DFT results

With BEEF-vdW, we obtain for Sb₂AlP₂As in I4/mmm a unit cell volume of 255.9 Å³ and a number of formula units Z of 2. With r2SCAN+rVV10, we obtain for AuSiAs in R3m a unit-cell volume (hexagonal axes) of 200.4 Å³ and a number of formula units Z of 3. With DFT-r2SCAN, we obtain for KV₄C₂O₃ in P6₃/mmc a unit cell volume of 201.2 Å³, a number of formula units Z of 2 and a volume per atom of 10.06 Å³. With r2SCAN+U, we obtain for CoFeF₄ in P2₁/c a unit-cell volume of 143.3 Å³, a number of atoms in the cell of 12 and a volume per atom of 11.94 Å³. With DFT-HSE06, we obtain for Heusler YAg₂In a volume of the conventional unit cell of 339.6 Å³, a number of atoms in the cell of 16 and a volume per atom of 21.22 Å³. Calculations on MgScAlO₄ in R3m with SevenNet-l3i5 (machine-learned potential) yield a cell volume V (hexagonal axes, 21 atoms) of 232.1 Å³. With r2SCAN+rVV10, we obtain for half-Heusler HfIrBi in F-43m a volume of the conventional unit cell (Z = 4) of 261.5 Å³. Calculations on Mg3VO2N2 in R-3m with DFT-r2SCAN yield a unit-cell volume (hexagonal axes, Z = 3) of 221.0 Å³. Calculations on MgSc₂TaS₆ in P-1 with r2SCAN+rVV10 yield a unit cell volume of 404.2 Å³ and a number of formula units Z of 2. With DFT-PBEsol, we obtain for Sc₃As₂Te in C2/m a cell volume V of 255.9 Å³ and a number of formula units Z of 2. Calculations on Zr₂₁S₈ in I4/m with DFT-r2SCAN yield a conventional cell volume of 1148 Å³ and a number of formula units Z of 2. Calculations on TiTaGe₂Si₂ in C2 with DFT-r2SCAN yield a conventional cell volume of 180.7 Å³ and a number of formula units Z of 2.